Calculated properties

At the r2SCAN+rVV10 level, the (10-11) KAl2GeAs surface (space group P63mc) shows a surface energy of 0.7 J/m².

According to DFT-r2SCAN, the (100) surface of SrCa3O4 (space group Cmmm) has a surface energy of 0.7 J/m².

At the r2SCAN+rVV10 level, the (102) CuBe2BS4 surface (space group I-42m) shows a surface energy of 0.8 J/m².

According to DFT (LDA), the (001) YScN2 surface (space group I41/amd) (13.9 Å film) has a surface energy of 1.3 J/m².

According to DFT-r2SCAN, the (210) CaMgCu4 surface (space group F-43m) has a surface energy of 1.2 J/m².

According to DFT-r2SCAN, the (311) TiTaRe2 surface (space group P4/mmm) has a surface energy of 3.5 J/m².

At the PET-OMat-S (machine-learned potential) level, the (010) ScRh6Ga5 surface (space group Cmmm) (12.8 Å film) shows a surface energy of 1.2 J/m².

According to DFT-r2SCAN, the (01-12) ErSiO surface (space group R-3m) has a surface energy of 1.2 J/m².

At the DFT-r2SCAN level, the (010) surface of Ca3Ga4Al2 (space group C2/m) (8.8 Å film) shows a surface energy of 1.1 J/m².

According to DFT-HSE06, the (110) YCuP surface (space group I41md) (5.5 Å film) (remark: doubtful: it includes the strain energy of another functional's geometry) has a surface energy of 1.3 J/m².

At the DFT-r2SCAN level, the (221) LuNi4P2 surface (space group P42/mnm) (no spin) shows a surface energy of 1.7 J/m².

At the DFT-r2SCAN level, the (331) MnZn2 surface (space group Fd-3m) shows a surface energy of 1.4 J/m².

According to r2SCAN+rVV10, the (121) Hg10TiGe4Te20 surface (space group I-4) has a surface energy of 0.4 J/m².

According to r2SCAN+rVV10, the (001) ordered Mg0.2Hg0.8Te surface (space group I-4m2) has a surface energy of 0.2 J/m².

According to DFT-r2SCAN, the (121) surface of Y2CuGe4O12 (space group P-1) has a surface energy of 0.9 J/m².

According to DFT-r2SCAN, the (10-11) face of grattarolaite (Fe3O3(PO4)) (remark: may be polar) has a surface energy of 1.1 J/m².